DFT results

Task: estimate the DFT (PBEsol) result for TaMo2CN2 in Cm, monoclinic.
Answer: calculated electronic band gap 0.0 eV

Q: What does DFT-LDA give for KZnSb in P63/mmc, hexagonal?
A: The calculated electronic band gap is 0.5 eV.

Q: What does HSE06 hybrid DFT give for Ba2PoO in P4/nmm, tetragonal?
A: The calculated electronic band gap is 2.4 eV.

Q: What does HSE06 hybrid DFT give for Tl4WO5 in I4, tetragonal?
A: The calculated electronic band gap is 2.6 eV.

Q: What does mBJ give for polar orthorhombic hafnium oxide in Pca21, orthorhombic (-3% strain applied along the [010] axis)?
A: The calculated electronic band gap is 6.0 eV.
As measured, unstrained HfO2 (phase not stated) has a band gap of 5.6 eV.

Task: estimate the TASK result for CdHgZn2Te4 in P3m1, trigonal.
Answer: calculated electronic band gap 1.3 eV

Task: estimate the B3PW91 result for Zr3PtS4Se2Te2 in P1, triclinic.
Answer: calculated electronic band gap 1.2 eV

Task: estimate the HSE06 hybrid DFT result for the random-alloy phase of (V0.25Al0.75)2O3 in R-3c, rhombohedral.
Answer: calculated electronic band gap 2.9 eV

Q: What does HSE06 with spin-orbit coupling give for MgCd3S4 in P-43m, cubic?
A: The calculated electronic band gap is 2.7 eV.

Q: What does HSE06 hybrid DFT give for cupric oxide (CuO) in C2/m, monoclinic (remark: doubtful)?
A: The calculated electronic band gap is 0.7 eV.

Q: What does HSE06 hybrid DFT give for Pb3Ti2O7 in I4/mmm, tetragonal?
A: The calculated electronic band gap is 2.6 eV.

Task: estimate the HSE06 hybrid DFT result for BiScO3 in C2/c.
Answer: calculated electronic band gap 3.9 eV